NaLa2TlSe4 (space group P2/m) by HSE06 → cell volume (Z = 1) 247.0 Å³